First-principles data

When the (11-20) surface of IrRhZn4Si2 [P-6m2] (4.0 Å film) is calculated with PBEsol+DMFT, the electronic specific heat coefficient is 13.448 mJ/(mol K²).
When Rb3Sc2PaS6 [C2/m] is calculated with r2SCAN+rVV10, the energy above hull (E_hull) is 29 meV per atom, the atomization energy per atom is 4.93 eV per atom, the Fermi-level density of states is 0.45 per eV per atom, the unrenormalized Sommerfeld coefficient γ0 is 12.8 mJ/(mol K²), the ρ_calc is 4.23 g/cm^3 and the formation energy per atom including spin-orbit coupling is -1.908 eV per atom.
We ran r2SCAN meta-GGA on Ca5Ga9 [Cmcm] and found that its energy above hull (E_hull) is 8 meV per atom, its atomization energy per atom is 3.15 eV per atom, its Fermi-level density of states is 0.22 per eV per atom, its unrenormalized Sommerfeld coefficient γ0 is 7.3 mJ/(mol K²) and its ρ_calc is 4.54 g/cm^3.
When Ba4Ir3TaO12 [R-3m] is calculated with r2SCAN meta-GGA, the Cv(50 K) is 94 J/(mol K), the Cv(100 K) is 202 J/(mol K), the Cv(200 K) is 332 J/(mol K), the Cv(298 K) is 400 J/(mol K), the Cv(600 K) is 468 J/(mol K) and the Cv(1000 K) is 488 J/(mol K).